Calculated properties

Compound; Symmetry; Functional; Electronic heat capacity coefficient γ [mJ/(mol K²)]
monoclinic Mo₇Ni₃; C2/m, no. 12; PBEsol+DMFT; 21.75
tetragonal IrCu₂Ni; I4/mmm, no. 139; PBEsol+DMFT; 24.348